Calculated properties

r2SCAN+U+rVV10 run on manganese fluoride (MnF4) (space group Pnma) finished: unit-cell volume = 517.6 Å³, number of atoms in the cell = 40, volume per atom = 12.94 Å³
r2SCAN+rVV10 run on LiNaSbCl6 (space group P-31c) finished: unit cell volume (18 atoms) = 436.0 Å³, volume per atom = 24.22 Å³
r2SCAN+D3(BJ) run on SrBiAsO6 (space group P312) finished: volume of the unit cell (9 atoms) = 126.6 Å³
DFT (LDA) run on Hf4Ni3 intermetallic (space group P6/mmm) finished: unit cell volume (7 atoms) = 107.6 Å³
r2SCAN+U run on Sr2NiSbO6 (space group C2/m) finished: cell volume (20 atoms) = 244.0 Å³
DFT (r2SCAN) run on AlBP2 (space group P-4m2) finished: unit cell volume (4 atoms) = 63.35 Å³
SevenNet-0 (machine-learned potential) run on SnZrPbBaO6 (space group Pmm2) finished: cell volume V = 148.7 Å³, number of formula units Z = 1
r2SCAN+D3(BJ)-ATM run on Mg4Te2I3Br (space group Cm) finished: unit-cell volume = 606.7 Å³, number of formula units Z = 2, volume per atom = 30.33 Å³
PET-OMAD-S+D3(BJ) (machine-learned potential) run on Sr3In3SnGe2H3 (space group R3) finished: unit-cell volume (hexagonal axes) = 750.9 Å³, number of atoms in the cell = 36, volume per atom = 20.86 Å³
optB86b-vdW run on calcium copper sulfide (CaCu2S2) (space group P-3m1) finished: volume of the conventional unit cell = 85.05 Å³, number of atoms in the cell = 5
DFT (r2SCAN) run on Ba2SiTe4 (space group P21/m) finished: cell volume V (14 atoms) = 535.3 Å³, volume per atom = 38.24 Å³
r2SCAN0 run on Mg2Cu intermetallic (space group Fddd) finished: conventional cell volume (Z = 16) = 859.7 Å³
r2SCANh run on copper gallium aluminum sulfide (Cu2GaAlS4) (space group I-4) finished: cell volume V = 295.8 Å³, number of formula units Z = 2
r2SCAN+D4 run on Rb4SSe (space group P4/mmm) finished: unit-cell volume = 245.0 Å³, number of atoms in the cell = 6
hybrid DFT (HSE06) run on RbFeSe2 (space group C2/c) finished: unit cell volume = 506.5 Å³, number of atoms in the cell = 16
PET-OMat-S (machine-learned potential) run on cristobalite-like GeSe2 (space group I-42d) finished: volume of the unit cell = 359.1 Å³, number of formula units Z = 4, volume per atom = 29.93 Å³